r²SCAN gives the crystalline HfTaC2–amorphous HfO2 interface, interfacial oxygen 7 nm⁻² (remark: a learned potential made the glass; this method failed its lab check) an effective work function (EWF) of 3.684 eV.

r²SCAN gives the crystalline Zr3TiN4–amorphous ZrO2 interface, interfacial oxygen 4.5 nm⁻² (remark: a learned potential made the glass; this method failed its lab check) an effective work function (EWF) of 4.116 eV.

r²SCAN gives the In3Cd–amorphous SiO2 interface (remark: a learned potential made the glass) an effective work function (EWF) of 3.971 eV, a separated-electrode WF of 4.014 eV and an unrelaxed interfacial separation energy per unit area of 0.101 J/m2.

r²SCAN predicts that the PbPt–amorphous HfO2 interface (remark: a learned potential made the glass; this method failed a lab check: effective work function on HfO₂) has an effective work function (EWF) of 4.227 eV.

r²SCAN gives the CdSi3–amorphous Al2O3 interface (remark: a learned potential made the glass; this method failed a lab check: effective work function on HfO₂) an effective work function (EWF) of 4.070 eV.

r²SCAN gives the Fe3Hf–amorphous HfO2 interface (remark: a learned potential made the glass; this method failed a lab check: effective work function on HfO₂) an effective work function (EWF) of 3.692 eV.

r²SCAN predicts that largely disordered AlPb on amorphous HfSiO4 (remark: a learned potential made the glass; this method failed its lab check) has an effective work function (EWF) of 3.776 eV.

r²SCAN gives the crystalline IrZn–amorphous Al2O3 interface, interfacial oxygen 4.5 nm⁻² (remark: a learned potential made the glass; this method failed its lab check) an effective work function (EWF) of 5.654 eV.

r²SCAN predicts that Mg3Ba on amorphous SiO2 (remark: a learned potential made the glass) has an effective work function (EWF) of 2.90 eV and a separated-electrode WF of 2.28 eV.

r²SCAN predicts that crystalline MoWC2 on amorphous ZrO2 with 4.5 O/nm² between them (remark: a learned potential made the glass; this method failed its lab check) has an effective work function (EWF) of 4.315 eV.

r²SCAN predicts that crystalline W3TiN4 on amorphous Al2O3 with 4.5 O/nm² between them (remark: a learned potential made the glass; this method failed its lab check) has an effective work function (EWF) of 4.655 eV.

r²SCAN predicts that the La3Y–amorphous HfO2 interface (remark: a learned potential made the glass; this method failed a lab check: effective work function on HfO₂) has an effective work function (EWF) of 3.347 eV.

r²SCAN predicts that the V3Os–amorphous Al2O3 interface (remark: a learned potential made the glass; this method failed a lab check: effective work function on HfO₂) has an effective work function (EWF) of 4.07 eV.

r²SCAN gives the crystalline NbTiN2–amorphous HfO2 interface, interfacial oxygen 2 nm⁻² (remark: a learned potential made the glass; this method failed its lab check) an effective work function (EWF) of 4.359 eV.

r²SCAN predicts that the CuTc–amorphous ZrO2 interface (remark: a learned potential made the glass; this method failed a lab check: effective work function on HfO₂) has an effective work function (EWF) of 4.12 eV.

r²SCAN gives the crystalline Re–amorphous Al2O3 interface, interfacial oxygen 4.5 nm⁻² (remark: a learned potential made the glass; this method failed its lab check) an effective work function (EWF) of 4.903 eV.